Calculated properties

(101̄0)-oriented Sc₄PdCu₂Ga surface in R3̄m, 5.3 Å film; r2SCAN; WF 3.44 eV
LiF in P6₃/mmc; LDA; lowest optical-branch frequency at the BZ center (negative for an imaginary mode) 248.2 cm-1; mean high-frequency relative permittivity 1.965; direction-averaged n(0) 1.402; birefringence n∥ − n⊥ relative to the optic axis 0.004 [measured: LiF (Fm-3m): refractive index 1.36 (at 3500 nm); LiF (rock salt, Fm-3m): electronic permittivity 1.92]
(101̄0)-oriented ZnO surface in P6₃mc, Zn₂O₂-terminated, with Zn₃O₃ beneath, from the bulk band edges; r2SCAN; surface electron affinity χ 4.98 eV [measured: ZnO (wurtzite, P63mc): surface electron affinity 4.35 eV]
LiPbInCl₆ in P3̄1c; r²SCAN shifted to the HSE06 gap + spin-orbit coupling; long-wavelength refractive index 1.94; ε_inf 3.75; n(589 nm) 2.00; Δn(λ → ∞) 0.000; birefringence at 589 nm 0.001; Abbe value 20
Ag7Al2 in P-3m1; r2SCAN; imaginary dielectric function ε2 (interband only) at 3 eV 9.4; imaginary dielectric function ε2 (interband only) at 5 eV 3.5
Y3RhSe2 in Immm; r2SCAN; bulk modulus B 76 GPa
Sn₃Rh/amorphous ZrO₂; r2SCAN (remark: a learned potential made the glass; this method failed a lab check: effective work function on HfO₂); effective work function (EWF) 4.250 eV
Mg₂NbGa₄ in I4/mmm; r2SCAN; Fermi-level DOS projected onto Nb 4d orbitals (per eV per Nb atom) 0.80; Fermi-level DOS projected onto Ga 4s orbitals (per eV per Ga atom) 0.049; Fermi-level DOS projected onto Ga 4p orbitals (per eV per Ga atom) 0.35
Tl4Sc3NpSe8 in R-3m; r²SCAN+rVV10; conduction-band density-of-states effective mass 2.1 mₑ; effective density of states for electrons at T = 300 K 7.6e+19 cm^-3; spacing of the two lowest conduction bands in the spin channel of the CBM 0.00 eV; effective mass of a hole (m*h) 1.0 mₑ; mh* (DOS) 2.3 mₑ; valence band effective density of states Nv at 300 K 9e+19 cm^-3
cubic SrTl(110) grown on orthorhombic CaSc₂O₄(001); r²SCAN+rVV10 (remark: this method failed a lab check: work of separation); work of separation (WoS) 1.00 J m⁻²
Cs3MgH5 in I4/mcm; r2SCAN; fixed-lattice el-ph contribution to dE_g/dT at 300 K -0.55 meV/K; electron-phonon zero-point renormalization of the band gap (fixed lattice) -437 meV; electron-phonon renormalization of the band gap at 300 K (fixed lattice) -535 meV
SrPdO₃ in P6₃mc; PET-MAD-S 1.6 (machine-learned potential); stiffness matrix element C44 5.96 GPa; isotropic Poisson ratio (VRH) 0.344
MnTiNbSe₄ in P1; r2SCAN; Mn 3d electron count per atom (filled states) 5.4; occupied Mn 3d band center relative to the Fermi level -3.61 eV; Ti 3d electron count per atom (filled states) 2.8; occupied Ti 3d band center relative to the Fermi level -2.47 eV; Nb 4d electron count per atom (filled states) 4.1; occupied Nb 4d band center relative to the Fermi level -2.92 eV
TlCdI3 in Pnma; r²SCAN+rVV10; B/G 2.34; longitudinal wave velocity 2.35 km/s; sound velocity vT (shear mode) 1.23 km/s; mean acoustic wave velocity 1.37 km/s; Debye temperature 124 K; κph,min 0.25 W m⁻¹ K⁻¹
GaAl₄As₄P in I4̄m2; GFN1-xTB (tight binding); volume 22.0 Å³ per atom
Ir₂B₃ in P6₃/mmc; r2SCAN; worst-axis ρ0λ 62.3 ×10⁻¹⁶ Ω m²